When tetragonal Mg-Ta-Ni compound MgTaNi14 in P4/mmm, no. 123 is calculated with r2SCAN, the Ta atomic magnetic moment μ(Ta) is -0.11 μB.

When wadsleyite-type zinc silicate is calculated with r2SCAN, the Fröhlich α (electrons) is 1.58, the electron polaron binding energy Ep is 113 meV, the effective mass of the electron polaron is 0.44 mₑ, the Fröhlich coupling constant α for holes is 4.18, the polaron binding energy Ep (holes) is 307 meV and the average LO phonon energy is 70 meV.

When monoclinic RbGeClF2 in P2_1/m, no. 11 is calculated with r2SCAN+rVV10, the E above hull is 66 meV/atom, the E_coh is 3.88 eV per atom and the density is 3.39 g/cc.

When monoclinic rubidium strontium niobium oxide (RbSr3Nb8O16) in P2_1/m, no. 11 is calculated with r2SCAN, the enthalpy of formation is -2.81 eV per atom.